Task: estimate the GFN1-xTB (tight binding) result for B₂NP [P6̄m2] (remark: doubtful: it relaxed to a cell whose proportions differ from the given one's by over 8%).
Answer: cell volume V 46.95 Å³ and number of atoms in the cell 4

Task: estimate the PBEsol result for In₂Cu₂SeSTe₂ [C2].
Answer: unit cell volume 413.0 Å³, number of formula units Z 2 and volume per atom 25.81 Å³